Q: What does r²SCAN give for Ba2AgAuSb2 (Pc)?
A: The atomic volume is 31.7 A^3/atom.

Task: estimate the r2SCAN+rVV10 result for C₅H₄CuO₄ (No. 92).
Answer: asymptotic Curie temperature -0.15 K

Task: estimate the r²SCAN result for molybdenum manganese boride (MoMn₂B₄) (No. 71).
Answer: elastic constant C44 199 GPa, elastic constant C55 211 GPa and elastic constant C66 220 GPa

Q: What does r2SCAN-L give for a neutral vacant Pb site (VPb) (site 1 of 8) in ordered PbS₀.₆₂₅Se₀.₃₇₅ (No. 6) (32 atoms per supercell)?
A: The calculated maximum bandgap in the neighbourhood of the Fermi energy is 0.744 eV and the calculated HOMO-LUMO gap is 0.000 eV.